Simulation summary

| Formula | Space group | Case | experimental value | Theory | Remark | Result |
|---|---|---|---|---|---|---|
| Al$_{3}$CuRu$_{2}$ | - | (010) slab, around 12 Å thick, {110} surface in the parent cubic setting, substitutional Ir on the outermost Ru sites | - | PBEsol+DMFT | - | largest lasting moment of a d shell in the paramagnet 0.066 μB; largest instantaneous moment of a d shell 1.347 μB; mass enhancement of the quasiparticles 1.038 |
| amorphous Te$_{53}$As$_{28}$In$_{19}$ | - | - | - | r²SCAN with HSE06's shift | a learned potential made the glass; this method failed a lab check: Tauc gap, between like materials | calculated Tauc gap 0.829 eV |
| GeNb$_{3}$S$_{6}$ | P6$_{3}$/mcm | - | - | DFT (r2SCAN) | - | reflectance (450 nm) 38 %; reflectance (550 nm) 40 %; reflectance (633 nm) 40 %; reflectance (650 nm) 39 % |
| PtSn$_{2}$HfS$_{8}$ | P3m1 | (0001)-plane biaxial strain: +3.6% | - | evGW0@PBEsol | - | calculated band gap 1.21 eV |
| Rh$_{2}$Mg$_{5}$Ca | Immm | - | - | DFT (r2SCAN) | - | plasma frequency 4.37 eV; rms Fermi velocity 6.14 ×10⁵ m/s; resistivity times mean free path 17.3 ×10⁻¹⁶ Ω m²; lowest plasma frequency 4.02 eV; highest plasma frequency 4.61 eV; resistivity times mean free path along best axis 15.7 ×10⁻¹⁶ Ω m² |
| (103) ErFe2Ge2 surface | No. 139 | Fe termination above Ge | - | DFT (r2SCAN) | - | surface energy 1.26 J/m² |
| Cu$_{3}$AsSe$_{2}$S$_{2}$ | C2 | - | - | DFT (r2SCAN) | may be too low, without LO-TO splitting | highest phonon frequency 310 cm-1 |
| IrAlCoO$_{6}$ | P$\bar{3}$1c | - | - | r²SCAN+U | - | field gradient Vzz (Co) 8.23 ×10²¹ V/m²; quadrupole coupling size (Co) 83.6 MHz; highest NQR line (Co) 17.2 MHz; field gradient Vzz (Al) -0.61 ×10²¹ V/m²; field gradient's asymmetry (Al) 0.66 |
| VPtNi | P-6m2 | - | - | DFT (PBEsol) | - | calculated band gap 0.00 eV |
| RuMnV$_{2}$(100) slab | P4/mmm | terminated by a half layer of V, with MnRu beneath | - | DFT (r2SCAN) | - | work function 3.61 eV |
| Co$_{2}$Ca$_{2}$GeN | Immm | - | - | DFT (r2SCAN) | metallic, and in good metals electrons carry most of the heat | bulk over shear modulus 2.04; longitudinal sound speed 5.53 km/s; transverse sound speed 3.01 km/s; mean sound speed 3.36 km/s; Debye temperature 387 K; minimum lattice thermal conductivity 0.96 W/(m K) |
| CoFe$_{2}$V$_{3}$P$_{6}$O$_{24}$ | P1 | - | - | hybrid DFT (HSE06) | - | sizes of the largest moments within atomic spheres (Fe) 3.55 μB; sizes of the largest moments within atomic spheres (Co) 2.60 μB; sizes of the largest moments within atomic spheres (V) 0.81 μB |
| GaTi$_{4}$Ge$_{7}$ | I$\bar{4}$m2 | - | - | DFT (r2SCAN) | - | reflectance (450 nm) 54 %; reflectance (550 nm) 55 %; reflectance (633 nm) 54 %; reflectance (650 nm) 55 % |
| P42/mnm MoO2(001) on R-3m NaYS2(10-14) | - | - | - | r²SCAN+rVV10 | - | shortest distance across 2.17 Å; interface dipole 0.58 eV |
| C$_{4}$H$_{6}$N$_{4}$O$_{4}$ | P$\bar{1}$ | - | - | r²SCAN+rVV10 | - | distance to the next valence band 0.01 eV |
| BiPtSc | F$\bar{4}$3m | mobile holes (h⁺) | - | r²SCAN with spin–orbit coupling | The undoped crystal's own electrons and holes change the coefficient by 10 μV/K or more up to 10¹⁹ per cm³ at 300 K, up to 10²⁰ at 600 K and up to 10²⁰ at 900 K, and the second set's often at heavier doping and lower temperature too. Those values, of which some even have their sign reversed, hang on the gap, and on giving electrons and holes the same relaxation time. HSE06 gives these bands no gap | highest power factor over relaxation time (with a coefficient of at least 100 microvolt per K, 300 K) 4.0 ×10¹⁰ W/(m K² s); highest power factor over relaxation time (with a coefficient of at least 100 microvolt per K, 600 K) 11 ×10¹⁰ W/(m K² s); highest power factor over relaxation time (with a coefficient of at least 100 microvolt per K, 900 K) 22 ×10¹⁰ W/(m K² s) |
| Pd$_{7}$Zr$_{3}$Si$_{4}$ | C2/m | - | - | DFT (r2SCAN) | - | resistivity times mean free path along worst axis 29.3 ×10⁻¹⁶ Ω m² |
| FeCrO2F2 | Pmm2 | - | - | r²SCAN+U+rVV10 | - | net magnetic moment 0.00 μB per atom |
| rutile-type PdF2 | P42/mnm | - | - | r²SCAN and HSE06 | - | highest polar longitudinal frequency 486 cm-1 |
| Mn2Rh | Cmcm | - | - | DFT (r2SCAN) | - | volume 13.9 Å³ per atom |
| BaSrMgTe3 | No. 63 | - | - | PET-MAD-S 1.6 (machine-learned potential) | - | volume 37.0 Å³ per atom |
| AgIO$_{3}$ | Pbca | - | AgIO3 (Pca21): band gap = 3.4 eV (approximate value) | r²SCAN+rVV10 | - | calculated band gap 2.10 eV |
| HfO2 | - | Ni migration by the interstitial mechanism, monoclinic, charge +2 | - | DFT (r2SCAN) | At the highest saddle the closed shell isn't the lowest electronic state; If the spin changes on the way, to 2 unpaired electrons, the barrier in r2SCAN could be as low as 3.27 eV; If the spin changes on the way, to 2 unpaired electrons, the barrier in HSE06 could be as low as 3.10 eV; this method missed its lab check | migration barrier (within the (1 0 0) plane) 3.84 eV |
| Cu$_{4}$PdCa$_{2}$As$_{3}$ | P$\bar{4}$m2 | - | - | DFT (r2SCAN) | - | density 6.42 g/cm³ |
| Sn$_{4}$Ga$_{3}$In$_{8}$ | P$\bar{4}$m2 | - | - | DFT (r2SCAN) | - | permittivity at 633 nm (ε1) -41; permittivity at 633 nm (ε2) 21 |
| Pt$_{2}$PdSrO$_{6}$ | Cmmm | negative charge carriers (e⁻) | - | r²SCAN with spin–orbit coupling | The undoped crystal's own electrons and holes change the coefficient by 10 μV/K or more up to 10¹⁸ per cm³ at 300 K, up to 10²⁰ at 600 K and up to 10²⁰ at 900 K, and the second set's often at heavier doping and lower temperature too. Those values, of which some even have their sign reversed, hang on the gap, and on giving electrons and holes the same relaxation time. r2SCAN usually makes a gap too narrow. HSE06 gives these bands a gap of 1.67 eV | Seebeck coefficient at 600 K (doping 1e+18 per cm³) 17 μV/K; Seebeck coefficient at 600 K (doping 1e+19 per cm³) -153 μV/K; Seebeck coefficient at 600 K (doping 1e+20 per cm³) -290 μV/K; Seebeck coefficient at 600 K (doping 1e+21 per cm³) -124 μV/K |
| CsSnTlCl6 | P312 | - | - | PBEsol+D3(BJ) | - | calculated band gap 1.48 eV |
| VNi15Cu4 | P4/mmm | - | - | DFT (r2SCAN) | - | net magnetic moment 0.32 μB per atom |
| Co$_{6}$VGe | P4/mmm | (001)-plane biaxial strain: -1.5% | - | PET-OMat-S (machine-learned potential) | - | energy relative to the unstrained cell 3.292 meV/atom; mean in-plane stress, positive in tension -3.241 GPa |
| ZrRhAu2 | I4/mmm | - | - | DFT (r2SCAN) | - | field gradient's asymmetry (Zr) 0.00; field gradient Vzz (Rh) -11.3 ×10²¹ V/m²; field gradient's asymmetry (Rh) 0.00 |
| Zn$_{2}$Pt$_{2}$Ba | I4/mmm | - | - | DFT (r2SCAN) | - | calculated band gap 0.00 eV |
| Ru$_{2}$Ge$_{3}$ | P$\bar{4}$c2 | - | - | HSE06 with spin–orbit coupling | - | undoped conductivity over relaxation time (600 K) 0.0055 ×10¹⁸ per Ω m s; undoped conductivity over relaxation time (900 K) 0.12 ×10¹⁸ per Ω m s |